{"formula": "Sr2Sc2O5", "sg": "C2/m, monoclinic", "case": "in the Ba2Sc2O5 lattice", "xc": "PBEsol", "lowest optical phonon at the zone centre (negative if imaginary) [cm⁻¹]": 59.91, "mean electronic relative permittivity": 3.901, "long-wavelength refractive index (mean over directions)": 1.975}
{"formula": "Al4NP2As", "sg": "Pm, monoclinic", "xc": "PET-OMAD-S (machine-learned potential)", "lowest optical phonon at the zone centre (negative if imaginary) [cm⁻¹]": 76.23}
{"formula": "2H-BaNiO3", "sg": "P6_3/mmc, hexagonal", "xc": "r²SCAN", "lowest optical phonon at the zone centre (negative if imaginary) [cm⁻¹]": 31.79}
{"formula": "Ba2SrMg2Bi4", "sg": "C2/m", "xc": "PBEsol", "lowest optical phonon at the zone centre (negative if imaginary) [cm⁻¹]": 42.74}
{"formula": "Mg6OsS6O2", "sg": "I4/mmm", "xc": "PET-OMat-S (machine-learned potential)", "lowest optical phonon at the zone centre (negative if imaginary) [cm⁻¹]": -202.7}
{"formula": "Zr2SSeTe2", "sg": "P3m1, trigonal", "case": "-1% equibiaxial strain in (0001)", "xc": "rVV10", "lowest optical phonon at the zone centre (negative if imaginary) [cm⁻¹]": 23.79}
{"formula": "RuCo2Ag", "sg": "P3m1, trigonal", "case": "under an applied pressure of 9 GPa", "xc": "r²SCAN", "lowest optical phonon at the zone centre (negative if imaginary) [cm⁻¹]": 71.25}
{"formula": "C49 TiSi2", "sg": "Cmcm", "xc": "HSEsol", "lowest optical phonon at the zone centre (negative if imaginary) [cm⁻¹]": 205.7}
{"formula": "ScIn2AlN4", "sg": "Cmmm, orthorhombic", "xc": "PBEsol", "lowest optical phonon at the zone centre (negative if imaginary) [cm⁻¹]": 104.6}
{"formula": "Sn3PtS7Te", "sg": "R3m, rhombohedral", "xc": "PBEsol", "lowest optical phonon at the zone centre (negative if imaginary) [cm⁻¹]": 57.68}
{"formula": "Mo3HfS7Te", "sg": "P3m1", "xc": "rVV10", "lowest optical phonon at the zone centre (negative if imaginary) [cm⁻¹]": 15.49}
{"formula": "NbTaCo", "sg": "Imma, orthorhombic", "case": "in the NbTaV lattice", "xc": "r²SCAN", "lowest optical phonon at the zone centre (negative if imaginary) [cm⁻¹]": 55.62}
{"formula": "Mo2Co2PtNi", "sg": "P4/mmm, tetragonal", "xc": "r²SCAN", "lowest optical phonon at the zone centre (negative if imaginary) [cm⁻¹]": 81.63}
{"formula": "PtNiGeSi", "sg": "P4mm, tetragonal", "xc": "PBEsol", "lowest optical phonon at the zone centre (negative if imaginary) [cm⁻¹]": 126.3}
{"formula": "ramsdellite TiO2", "sg": "Pnma", "case": "at 20 GPa", "xc": "HISS", "lowest optical phonon at the zone centre (negative if imaginary) [cm⁻¹]": 165.9}
{"formula": "ZrSn3S7Se", "sg": "P3m1, trigonal", "case": "[11-20]–[1-100] shear strain: +3.38%", "xc": "PET-MAD-S 1.6+D3(BJ) (machine-learned potential)", "lowest optical phonon at the zone centre (negative if imaginary) [cm⁻¹]": 19.16}